{"compound": "WSSe/PtSe2 heterobilayer", "method": "r2SCAN+rVV10", "E_bind [meV/Å^2]": 16.18, "d_int [Å]": 3.521, "interfacial dipole [eV]": -0.104}